Calculated properties

Crystal & Method & Remark & Result \\
\hline
cubic ZnSe(110)/cubic CoAl$_{2}$O$_{4}$(110) heterojunction & r2SCAN+rVV10 with HSE06 band edges & - & valence band offset E$_{v}$(ZnSe) − E$_{v}$(CoAl$_{2}$O$_{4}$) 1.21 eV; conduction band offset E$_{c}$(ZnSe) − E$_{c}$(CoAl$_{2}$O$_{4}$) -1.54 eV \\
cubic CaF$_{2}$(110)/rhombohedral NdAlO$_{3}$(10-14) heterojunction & r2SCAN+rVV10 with HSE06 band edges & 4f levels left out & valence band offset E$_{v}$(CaF$_{2}$) − E$_{v}$(NdAlO$_{3}$) -2.78 eV; conduction band offset E$_{c}$(CaF$_{2}$) − E$_{c}$(NdAlO$_{3}$) 1.04 eV \\
orthorhombic LaAsTe(001)/rhombohedral MgTiO$_{3}$(0001) heterojunction & r2SCAN+rVV10 with HSE06 band edges & - & valence band offset E$_{v}$(LaAsTe) − E$_{v}$(MgTiO$_{3}$) 4.55 eV; conduction band offset E$_{c}$(LaAsTe) − E$_{c}$(MgTiO$_{3}$) -0.266 eV \\
Fd-3m Si(111) on I41/a CaMoO4(101), fit 4 & r2SCAN+rVV10 with HSE06 band edges & - & valence band offset E$_{v}$(Si) − E$_{v}$(CaMoO$_{4}$) 3.74 eV; conduction band offset E$_{c}$(Si) − E$_{c}$(CaMoO$_{4}$) 0.0388 eV \\
tetragonal CuAlS$_{2}$(110)/orthorhombic GeSe(001) heterojunction & r2SCAN+rVV10 with HSE06 band edges & - & valence band offset E$_{v}$(CuAlS$_{2}$) − E$_{v}$(GeSe) -0.72 eV; conduction band offset E$_{c}$(CuAlS$_{2}$) − E$_{c}$(GeSe) 1.08 eV \\
rhombohedral InGaZnO$_{4}$(11-20)/rhombohedral TlBiS$_{2}$(01-12) heterojunction & r2SCAN+rVV10 with HSE06 band edges & - & valence band offset E$_{v}$(InGaZnO$_{4}$) − E$_{v}$(TlBiS$_{2}$) -1.94 eV \\
I-42d MgGeAs2(100) on I-42d CdGeAs2(100), fit 2 & r2SCAN+rVV10 with dielectric-dependent hybrid r2SCAN band edges & not checked against measurements & valence band offset E$_{v}$(MgGeAs$_{2}$) − E$_{v}$(CdGeAs$_{2}$) -0.45 eV; conduction band offset E$_{c}$(MgGeAs$_{2}$) − E$_{c}$(CdGeAs$_{2}$) 0.77 eV \\
half-Heusler DyNiSb(110)/cubic Si(110) heterojunction & r2SCAN+rVV10 with HSE06 band edges & 4f levels left out & valence band offset E$_{v}$(DyNiSb) − E$_{v}$(Si) 0.291 eV; conduction band offset E$_{c}$(DyNiSb) − E$_{c}$(Si) -0.393 eV \\
cubic ZnS(110)/cubic PbTe(100) heterojunction, coincidence cell 2 & r2SCAN+rVV10 with HSE06 band edges & - & valence band offset E$_{v}$(ZnS) − E$_{v}$(PbTe) -1.52 eV; conduction band offset E$_{c}$(ZnS) − E$_{c}$(PbTe) 1.50 eV \\